Computed values

amorphous Sn69Ga25In6 oxide / r2SCAN+rVV10 (remark: a learned potential made the glass) / density: 6.376 g/cc / Young's modulus: 134.358 GPa / cation coordination number (mean): 5.602 / mean bond length: 2.039 Å / E_form: -1.805 eV per atom
AcTe3 in #63 / r2SCAN+rVV10 / density: 7.38 g/cc / energy relative to competing phases: 11 meV per atom / atomization energy per atom: 4.09 eV per atom / total DOS at the Fermi energy: 0.20 per eV per atom
a-SnInZnOx (Sn:In:Zn = 67:24:9) / r2SCAN+rVV10 (remark: a learned potential made the glass) / density: 6.62 g/cc
CaCN2 in R-3m / r2SCAN / density: 2.30 g/cc / energy relative to competing phases: -453 meV per atom / atomization energy per atom: 5.84 eV per atom; vs experimental value: density 2.29 g/cm³ (trigonal, 293 K)
FeAlSi in #107 / r2SCAN / density: 5.08 g/cc / energy relative to competing phases: 39 meV per atom / atomization energy per atom: 4.54 eV per atom / total DOS at the Fermi energy: 0.18 per eV per atom
Nb2Co3Pt2 in C2/m / r2SCAN / density: 12.8 g/cc
VWCr2 in #225 / r2SCAN / density: 10.7 g/cc
RbLiFe2O4 in P-62c / r2SCAN+U / density: 3.51 g/cc / energy relative to competing phases: 23 meV per atom